DFT results

[r2SCAN] Ag₃PO₄ (C2/c, No. 15): nearest neighbours (P–O) = 1.55 Å, nearest neighbours (Ag–O) = 2.19 Å
[r2SCAN] Ca₂MnPt₂ (Immm, No. 71): nearest neighbours (Mn–Pt) = 2.61 Å, nearest neighbours (Ca–Pt) = 3.04 Å
[r2SCAN+rVV10] SiAsTe3 (R-3): nearest neighbours (Si–Si) = 2.28 Å, nearest neighbours (Si–Te) = 2.52 Å, nearest neighbours (As–Te) = 2.90 Å
[r2SCAN+rVV10] RbNa₃Ag₂As₂ (Pm, No. 6): nearest neighbours (Ag–As) = 2.53 Å, nearest neighbours (Na–As) = 3.01 Å, nearest neighbours (Na–Na) = 3.16 Å, nearest neighbours (Rb–As) = 3.29 Å
[r2SCAN] Li₂PdH₂ (I4/mmm, No. 139): nearest neighbours (Pd–H) = 1.67 Å, nearest neighbours (Li–H) = 1.97 Å
[r2SCAN] Hf₅Rh₄Cu (P4/mmm, No. 123): nearest neighbours (Hf–Rh) = 2.79 Å, nearest neighbours (Hf–Cu) = 2.80 Å
[r2SCAN+rVV10] C₁₇H₁₁N₃O₃ (P2₁, No. 4): nearest neighbours (H–O) = 1.00 Å, nearest neighbours (C–H) = 1.08 Å, nearest neighbours (C–O) = 1.21 Å, nearest neighbours (N–N) = 1.26 Å, nearest neighbours (C–N) = 1.32 Å, nearest neighbours (C–C) = 1.37 Å
[r2SCAN+rVV10] C₁₀H₈N₂O₆V₂Zn (P1̄, No. 2): nearest neighbours (H–C) = 1.08 Å, nearest neighbours (N–C) = 1.33 Å, nearest neighbours (V–O) = 1.61 Å, nearest neighbours (Zn–O) = 1.99 Å
[r2SCAN] Y₂Mg₃ (P4/mmm, No. 123): nearest neighbours (Mg–Mg) = 3.14 Å, nearest neighbours (Y–Mg) = 3.27 Å
[r2SCAN] SrRhTeO₆ (P3̄1c, No. 163): nearest neighbours (Te–O) = 1.94 Å, nearest neighbours (Rh–O) = 1.99 Å, nearest neighbours (Sr–O) = 2.53 Å
[r2SCAN+U+rVV10] Pb₂Cu(OH)₄Cl₂ (P4mm, No. 99): nearest neighbours (O–H) = 0.97 Å, nearest neighbours (Cu–O) = 1.97 Å, nearest neighbours (H–Cl) = 2.33 Å, nearest neighbours (Pb–O) = 2.45 Å, nearest neighbours (Cu–Cl) = 2.50 Å
[r2SCAN] YMnSi₂ (Pnma, No. 62): nearest neighbours (Mn–Si) = 2.38 Å, nearest neighbours (Si–Si) = 2.41 Å, nearest neighbours (Y–Si) = 2.93 Å